r2SCAN gives a neutral vacant Pd site in Pd2TiIn (space group Fm-3m, no. 225) (Pd-rich) an unrelaxed E_form of 1.58 eV and a change in net magnetisation of 0.0 Bohr magnetons.
r2SCAN gives a neutral vacant Co site in Co5B16 (space group Pmma, no. 51) (4i site at (0.15, 0, 0.43), Co-rich conditions) an unrelaxed E_form of 2.14 eV and a change in net magnetisation of 0.0 Bohr magnetons.
r2SCAN predicts that a neutral vacant Ti site in ordered TiGe1.5Si0.5 (space group Pmma, no. 51) (Wyckoff position 2f at (0.25, 0.5, 0.61), in the Ti-rich limit) has an unrelaxed E_form of 2.68 eV and a change in net magnetisation of 0.0 Bohr magnetons.
r2SCAN predicts that a neutral Al vacancy in rhombohedral LaAlO3 (space group R-3c) (Al-rich) has an unrelaxed E_form of 14.35 eV and a change in net magnetisation of 1 Bohr magnetons.
r2SCAN predicts that a neutral vacant Ni site in Heusler Ni2TiGa (space group Fm-3m, no. 225) (Ni-rich) has an unrelaxed E_form of 0.95 eV and a change in net magnetisation of 0.0 Bohr magnetons.
r2SCAN gives a neutral vacant C site in Y2Cr2C3 (space group C2/m, no. 12) (2a position, fractional coordinates 0, 0, 0, carbon-rich environment) an unrelaxed E_form of 1.91 eV and a change in net magnetisation of 5.8 Bohr magnetons.
r2SCAN predicts that a neutral Bi vacancy in BiO2 (space group C2/c) (site 4c at 0.25 0.25 0, Bi-rich) has an unrelaxed E_form of 11.78 eV and a change in net magnetisation of 1 Bohr magnetons.
r2SCAN gives a neutral Nb vacancy in Ba2Nb15O32 (space group R-3) (site 18f at 0.02 0.22 0.53, Nb-rich) an unrelaxed E_form of 6.00 eV.
r2SCAN gives a neutral B vacancy in Cr2B (space group Fddd) (B-rich) an unrelaxed E_form of 2.78 eV and a change in net magnetisation of 0.3 Bohr magnetons.
r2SCAN predicts that a neutral S vacancy in Mg4HgS5 (space group R3m) (site 3a at 0 0 0.95, S-rich) has an unrelaxed E_form of 2.95 eV and a change in net magnetisation of 0.0 Bohr magnetons.
r2SCAN gives a neutral vacant Ru site in MgRu2O6 (space group P4_2/mnm, no. 136) (Ru-rich) an unrelaxed E_form of 10.34 eV.
r2SCAN predicts that a neutral vacant S site in CuMg2InS4 (space group I-42m, no. 121) (S-rich) has an unrelaxed E_form of 4.06 eV and a change in net magnetisation of 0.0 Bohr magnetons.